Calculated properties

According to DFT-PBE, V6O13 (space group C2/m) has a polycrystalline shear modulus G of 64.1 GPa, a tensile modulus (isotropic) of 170 GPa, an isotropic Poisson's ratio of 0.324, a C11 of 280 GPa, a C12 of 159 GPa and a C13 of 93.9 GPa.
At the hybrid DFT (HSE06) level, Ba1 Li1 S4 Ta1 (space group P2_1/m, no. 11) shows a calculated electronic band gap of 3.07 eV.